Simulation summary

crystal; symmetry; functional; result
monoclinic Au3In2Sb; No. 12; PBE; conventional cell volume (Z = 2) 271.9 Å³
tetragonal Ca2Mn6AsP4; No. 107; PBE; "conventional cell volume 389.2 Å³; number of formula units Z 2; volume per atom 14.97 Å³"
cubic CrFeAl2; No. 225; r2SCAN; "unit cell volume 205.6 Å³; number of formula units Z 4"
hexagonal RhTe; No. 194; r2SCAN+rVV10; "volume of the conventional unit cell (Z = 2) 78.96 Å³; volume per atom 19.74 Å³"
monoclinic Y2Bi2O7; No. 4; r2SCAN; "conventional cell volume 640.2 Å³; number of atoms in the cell 44"
tetragonal MnCdTe2; No. 115; MS-PBEl; volume of the conventional unit cell (4 atoms) 135.2 Å³
Ba3Au2Zn2As4; P-3m1; HSE06; "volume of the conventional unit cell 289.6 Å³; number of atoms in the cell 11"
cubic KPtTl3; No. 221; PBE; "conventional cell volume (Z = 1) 165.9 Å³; volume per atom 33.19 Å³"
trigonal Co5Ag6Cu; No. 156; EAM (force field); unit cell volume (12 atoms) 172.5 Å³
CuCl2; P21/c; r2SCAN+rVV10; "unit cell volume 123.2 Å³; number of formula units Z 2"
CaZn2Se3; P3m1; PBEsol; unit cell volume (Z = 1) 154.6 Å³
trigonal Si2CGe; No. 156; PBEsol; "unit-cell volume 120.3 Å³; number of formula units Z 2; volume per atom 15.03 Å³"
HfSeCl2; R3m; MACE-MPA-0 (machine-learned potential); unit-cell volume (hexagonal axes, Z = 3) 252.2 Å³
cubic WAu3; No. 225; PBE; unit cell volume (Z = 4) 277.0 Å³
nickeline (NiAs); No. 194; r2SCAN; "cell volume V 56.36 Å³; number of atoms in the cell 4"
tetragonal AgGaGeSe4; No. 82; PET-OMat-S (machine-learned potential); unit cell volume (14 atoms) 370.0 Å³
monoclinic YFe2H; No. 12; r2SCAN; "conventional cell volume 213.0 Å³; number of atoms in the cell 16; volume per atom 13.31 Å³"
tetragonal AlPO4; No. 82; MACE-MPA-0 (machine-learned potential); "volume of the conventional unit cell 196.6 Å³; number of atoms in the cell 12"
rhombohedral BaSnF6; No. 148; PET-OMat-S (machine-learned potential); "unit-cell volume (hexagonal axes) 380.2 Å³; number of formula units Z 3"
orthorhombic Ba2SnBi2; No. 72; r2SCAN; "volume of the unit cell 850.7 Å³; number of atoms in the cell 20; volume per atom 42.53 Å³"
tetragonal Cu2CdSiSe4; No. 82; r2SCAN; cell volume (Z = 2) 360.0 Å³
LiAgGa2Po4; I-4; HSE06+D3; "unit cell volume 501.1 Å³; number of formula units Z 2"
orthorhombic Zr3Mn3Co3Si2Ge; No. 44; r2SCAN; "unit-cell volume 315.8 Å³; number of formula units Z 2"
tetragonal PdNiGe; No. 129; PBEsol; "volume of the unit cell 79.66 Å³; number of formula units Z 2; volume per atom 13.28 Å³"
hexagonal AlScGa; No. 194; r2SCAN; unit cell volume (6 atoms) 107.1 Å³
tetragonal ordered HgTe0.5S0.5; No. 123; PBE; "conventional cell volume 103.1 Å³; number of atoms in the cell 4; volume per atom 25.78 Å³"
orthorhombic Y2PtAg; No. 26; r2SCAN; volume of the conventional unit cell (Z = 2) 185.5 Å³
orthorhombic LaYRe4Si2C2; No. 38; PET-OMat-S (machine-learned potential); conventional cell volume (20 atoms) 322.7 Å³
monoclinic Y3ZnCd2In6; No. 12; r2SCAN; "unit cell volume 562.2 Å³; number of formula units Z 2; volume per atom 23.42 Å³"
orthorhombic BaGeO3; No. 19; r2SCAN+rVV10; "unit cell volume 334.8 Å³; number of atoms in the cell 20"
monoclinic Fr2K4Zn2O5; No. 12; r2SCAN; "volume of the conventional unit cell 557.7 Å³; number of formula units Z 2"
tetragonal AcNiC2; No. 129; r2SCAN; "unit cell volume 115.7 Å³; number of formula units Z 2; volume per atom 14.46 Å³"